According to hybrid DFT (HSE06), wadeite-type TiK2Si3O9 has a unit cell volume of 399.0 Å³ and a number of formula units Z of 2. At the DFT (r2SCAN) level, AgYSe2 in P212121 shows a volume of the unit cell (Z = 4) of 399.0 Å³.